Calculated properties

Formula & Symmetry & Functional & Result \\
\hline
Sr3Fe2O4Br2 & I4/mmm & DFT-PBEsol & conventional cell volume 375.1 Å³; number of atoms in the cell 22; volume per atom 17.05 Å³ \\
pyrophanite (MnTiO3) & R-3 & rigid-ion Morse (force field) & unit cell volume (hexagonal axes, 30 atoms) 336.5 Å³ \\
MgHfRh4Zn2 & P4/mmm & DFT-PBEsol & volume of the unit cell (Z = 1) 115.4 Å³; volume per atom 14.43 Å³ \\
Cu2O & Pn-3m & PET-MAD-S 1.6 (machine-learned potential) & unit cell volume (Z = 2) 76.32 Å³; volume per atom 12.72 Å³ \\
LaCr4N4 & I4/m & DFT (r2SCAN) & cell volume V (Z = 2) 201.4 Å³ \\
TiSiRu$_2$ & P4/mmm & PET-OMAD-S (machine-learned potential) & volume of the unit cell (Z = 1) 52.28 Å³ \\
RbKLi2Cd2Te4 & C222 & DFT-PBEsol & unit cell volume 613.1 Å³; number of formula units Z 2 \\
ordered CdS$_{0.5}$Se$_{0.5}$ & P3m1 & MACE-MPA-0 (machine-learned potential) & cell volume (4 atoms) 113.0 Å³ \\